Compound; Space group; System; Method; Result
C₁₁H₁₆Cl₃N₅Pd; P-1, triclinic; self-trapped electron polaron; r2SCAN+rVV10; "E_trap 0.56 eV; level depth from the CBM (E_CBM − E) 1.28 eV; energy cost of the lattice distortion 0.72 eV; migration barrier 0.31 eV"
Y2AgO4; I4/mmm; -; DFT (r2SCAN); "dip position in the reflection spectrum 550 nm; reflectivity at the dip 5 %"